First-principles data

compound  space group  system  method  remark  result
amorphous Sb34Ge18Se25Te23  -  -  r2SCAN+rVV10  a learned potential made the glass  harmonic phonon specific heat at 100 K 0.189 J/g·K; harmonic phonon specific heat at 150 K 0.214 J/g·K; harmonic phonon specific heat at 200 K 0.225 J/g·K; harmonic phonon specific heat at 250 K 0.230 J/g·K; harmonic phonon specific heat at room temperature 0.233 J/g·K; harmonic phonon specific heat at 400 K 0.237 J/g·K
SnHgCu2SeS3  Cm  -  PBEsol  -  mixing enthalpy with respect to I-42m Cu2HgSnSe4 and I-42m Cu2HgSnS4 2.193 meV per atom
BaNpO4(OH)·H2O  P-1  -  r2SCAN  -  electron occupation of the 5p subshell per barium atom 5.9; normalized first moment of the occupied Ba 5p projected density of states about the VBM -10.21 eV; electron occupation of the 6d subshell per neptunium atom 1.7; normalized first moment of the occupied Np 6d projected density of states about the VBM -3.04 eV; electron occupation of the 5f subshell per neptunium atom 3.6; normalized first moment of the occupied Np 5f projected density of states about the VBM -1.73 eV
(001) RuAsSe surface  P2_1/c  11.3 Å thick  PBEsol  -  calculated energy band gap 0.00 eV
thorium(IV) phosphide (Th3P4)  I-43d  n-type carriers  r2SCAN with spin–orbit coupling  The undoped crystal's own electrons and holes change the coefficient by 10 μV/K or more up to 10¹⁹ per cm³ at 600 K and up to 10¹⁹ at 900 K, and the second set's often at heavier doping and lower temperature too. Those values hang on the gap, and on giving electrons and holes the same relaxation time. r2SCAN usually makes a gap too narrow. HSE06 gives these bands a gap of 0.55 eV  (S²σ/τ)_max at room temperature 4.5 ×10¹⁰ W/(m K² s); (S²σ/τ)_max at T = 600 K 12 ×10¹⁰ W/(m K² s); (S²σ/τ)_max at T = 900 K 29 ×10¹⁰ W/(m K² s)
(001) DySeF surface  P4/nmm  -  r2SCAN+rVV10  4f levels left out  surface electron affinity at the semilocal level 5.17 eV; surface ionization potential (semilocal DFT) 6.38 eV
Sr-Pt-Cu-Al compound SrPtCuAl5  Imm2  -  r2SCAN  -  electronic density of states N(E_F) with SO coupling 0.26 per eV per atom
Mg-Ag-Al compound Mg6AgAl2  P-62m  -  r2SCAN  -  Drude plasma energy ħΩ_p 5.67 eV; Fermi velocity v_F (rms) 8.19 ×10⁵ m/s; electrical resistivity times electron MFP 13.3 ×10⁻¹⁶ Ω m²; ħω_p,min 5.18 eV; maximum Drude plasma frequency 6.55 eV; ρ × λ (best axis) 11.0 ×10⁻¹⁶ Ω m²
thallium manganese iron bromide (TlMnFe2Br8)  Cm  -  r2SCAN+U+rVV10  -  effective mass of holes in the b direction 3.2 m0; effective mass of holes at 11° to the c-axis 15 m0; effective mass of holes at 11° to the bc-plane normal 25 m0
HfRu/Ge (100) interface  -  -  r2SCAN with HSE06 band edges  this method failed its lab check  Schottky barrier height for electrons 0.53 eV; Schottky barrier height for holes 0.12 eV
Ti3Sn  Pm-3m  +1% uniaxial strain along [111], other dimensions held  HSEsol  -  lowest zone-center optical phonon frequency (negative if imaginary) 127.4 1/cm
barium scandium oxide (Ba3Sc4O9)  R-3  n-type carriers  r2SCAN with spin–orbit coupling  -  (S²σ/τ)_max at room temperature 18 ×10¹⁰ W/(m K² s); (S²σ/τ)_max at T = 600 K 23 ×10¹⁰ W/(m K² s); (S²σ/τ)_max at T = 900 K 24 ×10¹⁰ W/(m K² s)
NiP4O11  P21/c  -  r2SCAN+U  -  Curie point T_c 0.56 K; T_MF 1.0 K; Weiss constant θ 1.0 K; energy width of the spin-wave spectrum 0.50 meV; spin wave stiffness parameter D_sw 0.76 meV Å²; exchange stiffness constant A_ex 0.00 pJ/m
copper cadmium gallium telluride (CuCd2GaTe4)  I-42m  -  PBEsol  -  Voigt–Reuss–Hill shear modulus 19.03 GPa; aggregate Young's modulus Y (VRH) 50.50 GPa; elastic stiffness constant C11 63.69 GPa; elastic stiffness constant C12 40.15 GPa; elastic stiffness constant C13 40.86 GPa
amorphous tantalum germanium zirconium oxide (Ta0.58Ge0.3Zr0.12O2.29)  -  -  r2SCAN+rVV10  a learned potential made the glass  density ρ 6.15 g cm⁻³
magnesium mercury cadmium selenide (Mg2HgCdSe4)  I-42m  mercury vacancy defect  r2SCAN+rVV10 with HSE06 band edges  -  zero-phonon line (ZPL) for electron capture at q = -1 0.77 eV; E_rel (e⁻ capture at q = -1) 0.48 eV; average phonon energy ⟨ħω⟩ for electron trapping at a defect of charge -1 23 meV; lower bound on the electron–phonon coupling strength (Huang–Rhys S) for electron capture at defect charge -1 20.9; classical CC-diagram barrier to nonradiative electron trapping by a defect of charge -1 0.04 eV